First-principles data

With r²SCAN+rVV10, we obtain for Rh (100)/single-layer MoTe2 a rigid work of separation of 1.858 J/m2, an interlayer distance of 2.349 angstrom, a contact work function of 5.200 eV and a vacuum level shift on adding the 2D layer of -0.799 eV.
With DFT-r2SCAN, we obtain for neutral sulfur on the selenium site (SSe) in H2SSeY2 [P-3m1, no. 164] (54-atom cell) a calculated largest energy gap near the Fermi level of 2.437 eV and a calculated electronic gap between occupied and empty levels of 2.437 eV.
With r²SCAN with spin–orbit coupling, we obtain for holes in the valence band of As3Mg2Sr2 [C2/m, no. 12] (remark: The undoped crystal's own electrons and holes change the coefficient by 10 μV/K or more up to 10¹⁸ per cm³ at 600 K and up to 10¹⁹ at 900 K, and the second set's often at heavier doping and lower temperature too. Those values hang on the gap, and on giving electrons and holes the same relaxation time. r2SCAN usually makes a gap too narrow. HSE06 gives these bands a gap of 1.00 eV) a (PF/τ)_max (300 K) of 7.0 ×10¹⁰ W/(m K² s), a (PF/τ)_max (600 K) of 14 ×10¹⁰ W/(m K² s) and a (PF/τ)_max (900 K) of 18 ×10¹⁰ W/(m K² s).
With r²SCAN shifted to the HSE06 gap, we obtain for O4SZn [Pnma, no. 62] a n(0) of 1.67, an electronic dielectric constant of 2.80, a refractive index at 589 nm of 1.69, a Δn (long-wavelength limit) of 0.019, a birefringence at 589 nm of 0.019 and an Abbe's number of 76. When O4SZn (Pnma) is measured, the refractive index is 1.658 (298 K).